How well do first-principles methods describe TiB (Pnma)?

Formation energy: calculated: GGA-PBEsol -0.887 eV/atom; r²SCAN+D3 -0.92 eV/atom; r²SCAN+rVV10 -0.908 eV/atom; MACE-MPA-0 (a learned potential that was trained on PBE), at its own relaxed structure and not DFT's -0.848 eV/atom; HSE06 -0.92 eV/atom; r²SCAN -0.893 eV/atom; vdW-DF3-opt2 -0.857 eV/atom; LDA -0.896 eV/atom; PET-OMAD-S (machine-learned potential) -0.888 eV/atom; BEEF-vdW -0.838 eV/atom; LAK -0.874 eV/atom; GGA-PBE -0.842 eV/atom; MS2 -0.845 eV/atom; SevenNet-l3i5 (machine-learned potential) -0.867 eV/atom | measured: -167.2 kJ/mol, or -0.8665 eV/atom (formation enthalpy, SHS calorimetry); -160.2 kJ/mol, or -0.8302 eV/atom (formation enthalpy, orthorhombic, 298 K); -160 kJ/mol, or -0.829 eV/atom (formation enthalpy, 298 K); -160.25 kJ/mol, or -0.83044 eV/atom (formation enthalpy, 298 K)